PBEsol run on LaNiSi2 [Cmcm] finished: cell volume V (16 atoms) = 280.0 Å³
PET-OMAD-S+D3(BJ) (machine-learned potential) run on Al5NP4 [R3m] finished: unit cell volume (hexagonal axes, 30 atoms) = 536.3 Å³
PBEsol run on Pb6Sn4S6Te3Se [Cm] finished: unit cell volume (40 atoms) = 1090 Å³
PBEsol run on palladium ditelluride (PdTe2) [P-3m1] finished: unit-cell volume (Z = 1) = 71.73 Å³, volume per atom = 23.91 Å³